Formula & Symmetry & Method & Remark & Result \\
\hline
Au₄Mg₃Ta₃W₂ & P4mm, no. 99 & r2SCAN meta-GGA & - & unit cell volume (Z = 3) 622.8 Å³; volume per atom 17.30 Å³ \\
CoN₂Sr₂ & I4/mmm, no. 139 & r2SCAN meta-GGA & - & unit cell volume (Z = 2) 185.5 Å³; volume per atom 18.55 Å³ \\
In2PSb & Pmc21 & r2SCAN meta-GGA & - & unit cell volume 241.3 Å³; number of formula units Z 2 \\
CrCo2Al & I4/mmm & DFT (PBEsol) & - & unit cell volume 89.63 Å³; number of formula units Z 2 \\
AlB₃N₄ & Imm2, no. 44 & GFN1-xTB (tight binding) & doubtful: it relaxed to a cell whose proportions differ from the given one's by over 8% & unit cell volume 184.1 Å³; number of formula units Z 2 \\
TiMo3N4 & P2/m & DFT (PBEsol) & - & unit cell volume (Z = 1) 77.55 Å³ \\
Al₂HfRu & F-43m, no. 216 & DFT (PBEsol) & - & unit cell volume (16 atoms) 247.2 Å³ \\
Co₃Ge₂SiZr₃ & P-6, no. 174 & RPBE & doubtful & unit cell volume (Z = 1) 141.1 Å³ \\